| crystal | symmetry | functional | electron effective mass for density of states calculations [m_0] | effective density of states for electrons at T = 300 K [cm⁻³] | energy separation to the next conduction band of the same spin [eV] | mh [m_0] | valence band DOS mass [m_0] | effective density of states at the valence band edge at 300 K [cm⁻³] |
|---|---|---|---|---|---|---|---|---|
| Ti₂O₃ | Cc | r2SCAN+U | 4.8 | 2.6e+20 | 0.18 | 3.8 | 4.4 | 2.3e+20 |